According to r²SCAN with spin–orbit coupling, conduction-band electrons in Ba6HfO8 (Fm-3m, #225) has a Seebeck coefficient S at T = 300 K and doping concentration 1e+18 cm⁻³ of -431 uV/K, a Seebeck coefficient S at T = 300 K and doping concentration 1e+19 cm⁻³ of -239 uV/K, a Seebeck coefficient S at T = 300 K and doping concentration 1e+20 cm⁻³ of -84 uV/K and a Seebeck coefficient S at T = 300 K and doping concentration 1e+21 cm⁻³ of -50 uV/K. At the r²SCAN with spin–orbit coupling level, conduction-band electrons in beta-BaCu4S3 (remark: The undoped crystal's own electrons and holes change the coefficient by 10 μV/K or more up to 10¹⁸ per cm³ at 300 K, up to 10¹⁹ at 600 K and up to 10¹⁹ at 900 K, and the second set's often at heavier doping and lower temperature too. Those values hang on the gap, and on giving electrons and holes the same relaxation time. r2SCAN usually makes a gap too narrow. HSE06 gives these bands a gap of 0.88 eV) shows a Seebeck coefficient S at T = 300 K and doping concentration 1e+18 cm⁻³ of -318 uV/K, a Seebeck coefficient S at T = 300 K and doping concentration 1e+19 cm⁻³ of -170 uV/K and a Seebeck coefficient S at T = 300 K and doping concentration 1e+20 cm⁻³ of -52 uV/K.